Within r²SCAN, the (116) surface of D022 VPd3 in I4/mmm is found to have a surface energy of 1.90 J/m2.

Within r²SCAN, a (11-2)-oriented monoclinic Ti5O surface in C2/c is found to have a surface energy of 2.24 J/m2.

a (001)-oriented tetragonal Ce2WC2 surface in P4_2/mnm (2 Ce termination above C) was studied in r²SCAN, where its surface energy equals 1.08 J/m2.

Within PET-OMat-S (machine-learned potential), a (10-10)-oriented rhombohedral Sc4Rh2CoPd surface in R-3m (6.5 Å slab) is found to have a surface energy of 1.54 J/m2.

a (201)-oriented tetragonal K5AgO2S surface in P4/mmm was studied in r2SCAN+rVV10 (remark: may be polar), where its surface energy equals 0.40 J/m2.

a (001)-oriented tetragonal NbNi2Al5 surface in I4/mmm (NSP calculation) was studied in r2SCAN+rVV10, where its surface energy equals 2.20 J/m2.

a (110)-oriented tetragonal MoCo2Al surface in P4/mmm (3.8 Å slab) was studied in MS1 (remark: doubtful: it includes the strain energy of another functional's geometry), where its surface energy equals 2.88 J/m2.

Within r²SCAN, a (111)-oriented Heusler Co2FeGe surface in Fm-3m (a half-occupied layer of Ge termination above Co) is found to have a surface energy of 2.36 J/m2.